Zr2Ni21B6 (space group Fm-3m) | DFT-r2SCAN | superconducting Tc (mu* = 0.10) 0.00 K | superconducting Tc (mu* = 0.16) 0.00 K
La3Ta2N6 (space group I4/mmm) | PBEsol + spin-orbit coupling | superconducting Tc (mu* = 0.10) 8.9 K | superconducting Tc (mu* = 0.16) 5.1 K
CaZn2AlSi (space group Imm2) | DFT-r2SCAN | superconducting Tc (mu* = 0.10) 0.00 K | superconducting Tc (mu* = 0.16) 0.00 K
ScNiC2 (space group P4/nmm) | DFT-r2SCAN | superconducting Tc (mu* = 0.10) 3.4 K | superconducting Tc (mu* = 0.16) 0.96 K
LuNi2Ge2 (space group I4/mmm) | DFT-r2SCAN | superconducting Tc (mu* = 0.10) 1.2 K | superconducting Tc (mu* = 0.16) 0.32 K
Ni2Ge (space group Pnma) | DFT-r2SCAN | superconducting Tc (mu* = 0.10) 0.14 K | superconducting Tc (mu* = 0.16) 0.00 K
Hf3Ge2 (space group P4/mbm) | DFT-r2SCAN | superconducting Tc (mu* = 0.10) 1.5 K | superconducting Tc (mu* = 0.16) 0.39 K
fluorite-type lutetium dihydride (space group Fm-3m) | DFT-r2SCAN | superconducting Tc (mu* = 0.10) 0.20 K | superconducting Tc (mu* = 0.16) 0.00 K
PtCu3 (space group Pm-3m) | PBEsol + spin-orbit coupling | superconducting Tc (mu* = 0.10) 0.00 K | superconducting Tc (mu* = 0.16) 0.00 K
ZrTa2Al4 (space group I4/mmm) | DFT-r2SCAN | superconducting Tc (mu* = 0.10) 0.00 K | superconducting Tc (mu* = 0.16) 0.00 K
beta-tin (space group I4_1/amd) | PBEsol + spin-orbit coupling | superconducting Tc (mu* = 0.10) 3.7 K | superconducting Tc (mu* = 0.16) 2.1 K